Computed values

Crystal; Space group; Method; Result
C11H18N4O2S2; #2; r²SCAN+rVV10; "conduction-band density-of-states effective mass 11 m_0; electron effective density of states (Nc) at 300 K 9.7e+20 per cm³; CB1–CB2 separation 0.16 eV; hole effective mass 5.3 m_0; m_dh* 5.3 m_0; valence-band effective DOS at 300 K 3e+20 per cm³"
CoTiF6; R-3; r²SCAN+U; "conduction-band density-of-states effective mass 34 m_0; electron effective density of states (Nc) at 300 K 4.9e+21 per cm³; gap to the next-higher conduction band in the same spin channel 0.00 eV; hole effective mass 37 m_0; m_dh* 28 m_0; valence-band effective DOS at 300 K 3.6e+21 per cm³"
PdZnMgO4; #74; r²SCAN; "conduction-band density-of-states effective mass 1.7 m_0; electron effective density of states (Nc) at 300 K 5.7e+19 per cm³; CB1–CB2 separation 0.00 eV; hole effective mass 2.2 m_0; m_dh* 2.5 m_0; valence-band effective DOS at 300 K 9.8e+19 per cm³"
Sc2Sr3O5Cl2; #139; r²SCAN; "conduction-band density-of-states effective mass 1.5 m_0; electron effective density of states (Nc) at 300 K 4.6e+19 per cm³; CB1–CB2 separation 0.11 eV; hole effective mass 1.8 m_0; m_dh* 3.5 m_0; valence-band effective DOS at 300 K 1.7e+20 per cm³"
Li2Cr2O7·2H2O; #15; r²SCAN; "conduction-band density-of-states effective mass 5.0 m_0; electron effective density of states (Nc) at 300 K 2.8e+20 per cm³; CB1–CB2 separation 0.00 eV; hole effective mass 9.2 m_0; m_dh* 7.1 m_0; valence-band effective DOS at 300 K 4.8e+20 per cm³"
monoclinic Li2CO3; -; r²SCAN; "conduction-band density-of-states effective mass 3.2 m_0; electron effective density of states (Nc) at 300 K 1.4e+20 per cm³; CB1–CB2 separation 0.65 eV; hole effective mass 7.1 m_0; m_dh* 16 m_0; valence-band effective DOS at 300 K 1.7e+21 per cm³"
half-Heusler BiPdY; -; r²SCAN; "conduction-band density-of-states effective mass 1.5 m_0; electron effective density of states (Nc) at 300 K 4.6e+19 per cm³; CB1–CB2 separation 1.02 eV; hole effective mass 0.20 m_0; m_dh* 0.57 m_0; valence-band effective DOS at 300 K 1.1e+19 per cm³"
Ta3SeI7; #186; r²SCAN+rVV10; "conduction-band density-of-states effective mass 1.2 m_0; electron effective density of states (Nc) at 300 K 3.3e+19 per cm³; CB1–CB2 separation 0.24 eV; hole effective mass 11 m_0; m_dh* 14 m_0; valence-band effective DOS at 300 K 1.4e+21 per cm³"
MnCaCsCl6; #5; r²SCAN+U+rVV10; "conduction-band density-of-states effective mass 8.0 m_0; electron effective density of states (Nc) at 300 K 5.7e+20 per cm³; gap to the next-higher conduction band in the same spin channel 4.62 eV; exchange splitting between the conduction band minima of the two spin channels 2.59 eV; hole effective mass 19 m_0; m_dh* 8.7 m_0"
ordered Cs0.25Rb0.75Br; #221; r²SCAN+rVV10; "conduction-band density-of-states effective mass 0.38 m_0; electron effective density of states (Nc) at 300 K 6e+18 per cm³; CB1–CB2 separation 0.90 eV; hole effective mass 2.0 m_0; m_dh* 11 m_0; valence-band effective DOS at 300 K 9.4e+20 per cm³"
RbKPb2As2; P3m1; r²SCAN+rVV10; "conduction-band density-of-states effective mass 0.29 m_0; electron effective density of states (Nc) at 300 K 3.8e+18 per cm³; CB1–CB2 separation 0.28 eV; hole effective mass 0.44 m_0; m_dh* 1.5 m_0; valence-band effective DOS at 300 K 4.4e+19 per cm³"
BaP3NO11; P21/c; r²SCAN; "conduction-band density-of-states effective mass 26 m_0; electron effective density of states (Nc) at 300 K 3.3e+21 per cm³; CB1–CB2 separation 0.00 eV; m_dh* 23 m_0; valence-band effective DOS at 300 K 2.8e+21 per cm³; energy separation between the two highest valence bands 0.00 eV"
ordered Mg0.25Hg0.75Te; #31; r²SCAN+rVV10; "conduction-band density-of-states effective mass 0.052 m_0; electron effective density of states (Nc) at 300 K 2.9e+17 per cm³; CB1–CB2 separation 0.75 eV; hole effective mass 0.82 m_0; m_dh* 1.1 m_0; valence-band effective DOS at 300 K 2.9e+19 per cm³"
C7H12O2; #4; r²SCAN+rVV10; "conduction-band density-of-states effective mass 13 m_0; electron effective density of states (Nc) at 300 K 1.2e+21 per cm³; CB1–CB2 separation 0.00 eV; hole effective mass 4.7 m_0; m_dh* 7.0 m_0; valence-band effective DOS at 300 K 4.6e+20 per cm³"
βI-CoLi2SiO4; -; r²SCAN+U; "conduction-band density-of-states effective mass 17 m_0; electron effective density of states (Nc) at 300 K 1.8e+21 per cm³; gap to the next-higher conduction band in the same spin channel 0.00 eV; m_dh* 22 m_0; valence-band effective DOS at 300 K 2.6e+21 per cm³; valence-band separation E_v1 − E_v2 within the VBM spin channel 0.00 eV"
cubic perovskite EuCsCl3; -; r²SCAN+rVV10; "conduction-band density-of-states effective mass 0.26 m_0; electron effective density of states (Nc) at 300 K 3.3e+18 per cm³; gap to the next-higher conduction band in the same spin channel 0.12 eV; exchange splitting between the conduction band minima of the two spin channels 0.10 eV; hole effective mass 11 m_0; m_dh* 12 m_0"
BiGaBa2O; #11; r²SCAN+rVV10; "conduction-band density-of-states effective mass 0.25 m_0; electron effective density of states (Nc) at 300 K 3.1e+18 per cm³; CB1–CB2 separation 0.48 eV; hole effective mass 0.49 m_0; m_dh* 1.3 m_0; valence-band effective DOS at 300 K 3.8e+19 per cm³"
KTl2UCl8; P2/m; r²SCAN+rVV10; "conduction-band density-of-states effective mass 8.5 m_0; electron effective density of states (Nc) at 300 K 6.3e+20 per cm³; gap to the next-higher conduction band in the same spin channel 0.00 eV; exchange splitting between the conduction band minima of the two spin channels 0.30 eV; hole effective mass 7.5 m_0; m_dh* 6.9 m_0"
NpCuO4; #14; r²SCAN; "conduction-band density-of-states effective mass 2.7 m_0; electron effective density of states (Nc) at 300 K 1.1e+20 per cm³; gap to the next-higher conduction band in the same spin channel 0.38 eV; hole effective mass 3.3 m_0; m_dh* 3.6 m_0; valence-band effective DOS at 300 K 1.7e+20 per cm³"
C10H7O5W; #2; r²SCAN+rVV10; "conduction-band density-of-states effective mass 8.7 m_0; electron effective density of states (Nc) at 300 K 6.4e+20 per cm³; CB1–CB2 separation 0.91 eV; hole effective mass 4.0 m_0; m_dh* 6.9 m_0; valence-band effective DOS at 300 K 4.5e+20 per cm³"
Ag2GdPrO4; #164; r²SCAN; "conduction-band density-of-states effective mass 0.66 m_0; electron effective density of states (Nc) at 300 K 1.4e+19 per cm³; gap to the next-higher conduction band in the same spin channel 0.40 eV; hole effective mass 3.4 m_0; m_dh* 11 m_0; valence-band effective DOS at 300 K 9.2e+20 per cm³"
WPb3O6; #14; r²SCAN+rVV10; "conduction-band density-of-states effective mass 2.1 m_0; electron effective density of states (Nc) at 300 K 7.6e+19 per cm³; CB1–CB2 separation 0.21 eV; hole effective mass 1.8 m_0; m_dh* 2.4 m_0; valence-band effective DOS at 300 K 9.3e+19 per cm³"
ScAgKBr6; #5; r²SCAN+rVV10; "conduction-band density-of-states effective mass 5.9 m_0; electron effective density of states (Nc) at 300 K 3.6e+20 per cm³; gap to the next-higher conduction band in the same spin channel 2.66 eV; hole effective mass 7.2 m_0; m_dh* 8.7 m_0; valence-band effective DOS at 300 K 6.4e+20 per cm³"
Cs3RbNa2As2; P3m1; r²SCAN+rVV10; "conduction-band density-of-states effective mass 0.18 m_0; electron effective density of states (Nc) at 300 K 2e+18 per cm³; CB1–CB2 separation 1.61 eV; hole effective mass 4.1 m_0; m_dh* 6.2 m_0; valence-band effective DOS at 300 K 3.9e+20 per cm³"